Computed values

Calculations on Ga4MgSc2Y (space group R-3m) with r2SCAN yield a color coordinate L* of 81, a CIE a* of 1, a b* value of 1 and a CIELAB chroma C* of 1.